Compound; Space group; Functional; Result
Cu1 Mg4 Rh3; I4/mmm, tetragonal; r2SCAN; unit cell volume (16 atoms) 236.2 Å³
Bi2 Ca3 O2 Sr2; P-4m2, tetragonal; HSE06; "unit cell volume 235.6 Å³; number of formula units Z 1; volume per atom 26.18 Å³"
C1 Cd1 F1 Na1 O3; P-6m2, hexagonal; PBEsol+D3(BJ); unit cell volume (Z = 1) 89.99 Å³
Mg3Cd2ZnSe6; P3m1; HSE06; unit cell volume (12 atoms) 320.1 Å³
H2 Li8 N1 P1; I-4, tetragonal; PBEsol; "unit cell volume 282.0 Å³; number of atoms in the cell 24; volume per atom 11.75 Å³"
Cu1 Hf1 Zr2; P4/mmm, tetragonal; LDA; unit cell volume (Z = 1) 74.71 Å³
Ag1 S1 Se1 Tl1; I2_12_12_1, orthorhombic; LDA; unit cell volume (Z = 4) 415.9 Å³
Al1 Ga1 In2 P4; I-4, tetragonal; MS-B86bl; "unit cell volume 372.0 Å³; number of atoms in the cell 16; volume per atom 23.25 Å³"
Ca1 O6 Sn1 Sr1 Ti1; I-4, tetragonal; PET-OMat-S (machine-learned potential); "unit cell volume (20 atoms) 252.3 Å³; volume per atom 12.61 Å³"
Al1 O3 Sc1; Pm-3m, cubic; vdW-DF; unit cell volume (Z = 1) 49.75 Å³
F6 K1 Rb3; C2/m, monoclinic; r2SCAN; "unit cell volume 455.4 Å³; number of formula units Z 2"
Ba1 Cu1 Pt2; R-3m, rhombohedral; r2SCAN; "unit cell volume (hexagonal axes) 283.2 Å³; number of formula units Z 3"
Mg3In2S6; R3; PBEsol; "unit cell volume (hexagonal axes) 802.9 Å³; number of atoms in the cell 33"
Co1 Fe1 Ni3 Pt3; C2/m, monoclinic; EAM (force field); "unit cell volume (Z = 2) 194.1 Å³; volume per atom 12.13 Å³"
Ag2 Cu3 Pt1; P2/m, monoclinic; SevenNet-l3i5 (machine-learned potential); "unit cell volume (Z = 1) 87.14 Å³; volume per atom 14.52 Å³"
Ge1 Se1 Sn1 Te1; Pm, monoclinic; optB88-vdW; "unit cell volume 245.0 Å³; number of atoms in the cell 8"
Ba6Ge25; P4132; B3LYP; unit cell volume (Z = 4) 3417 Å³
Al1 B1 Sb2; R3m, rhombohedral; MACE-MPA-0 (machine-learned potential); "unit cell volume (hexagonal axes) 286.5 Å³; number of formula units Z 3; volume per atom 23.88 Å³"
NBBF; Cc, monoclinic; r²SCAN+rVV10; "unit cell volume 468.0 Å³; number of formula units Z 4"
Au1 Ga3 Ge2 Sc3; P-62m, hexagonal; LDA; "unit cell volume (Z = 1) 154.5 Å³; volume per atom 17.16 Å³"
Ge2 O8 Si1 Sn1; Immm, orthorhombic; r²SCAN+rVV10; "unit cell volume 230.5 Å³; number of atoms in the cell 24"
Ca3Au2Zn; P4/mmm; r2SCAN; "unit cell volume 142.4 Å³; number of atoms in the cell 6"
Hg5 Mg1 S3 Se3; P3m1, trigonal; r2SCAN; "unit cell volume 327.2 Å³; number of formula units Z 1"
ScPt2Pb; Fm-3m; LDA; "unit cell volume 287.3 Å³; number of formula units Z 4; volume per atom 17.95 Å³"
tetragonal tantalum; P4_2/mnm, tetragonal; EAM (force field); "unit cell volume 547.4 Å³; number of atoms in the cell 30"
Mn2 O4 Sr1; Pnma, orthorhombic; PBE+U; "unit cell volume (Z = 4) 333.2 Å³; volume per atom 11.90 Å³"
NaMg(HCO2)3; P2_13, cubic; r2SCAN; "unit cell volume 731.9 Å³; number of atoms in the cell 56; volume per atom 13.07 Å³"
Al2 As1 Ga2 P3; Cmm2, orthorhombic; PBEsol; unit cell volume (16 atoms) 334.2 Å³
O6 Os2 Sr1; P-31m, trigonal; SevenNet-l3i5 (machine-learned potential); "unit cell volume (9 atoms) 129.5 Å³; volume per atom 14.39 Å³"
As2Se3; C2/m; PBE+D3(BJ); "unit cell volume 455.3 Å³; number of formula units Z 4"
K2RhC6Sb2; P-3m1; r²SCAN+rVV10; "unit cell volume (11 atoms) 197.9 Å³; volume per atom 17.99 Å³"
LaPd6As4; P-6m2; r2SCAN; unit cell volume (11 atoms) 190.6 Å³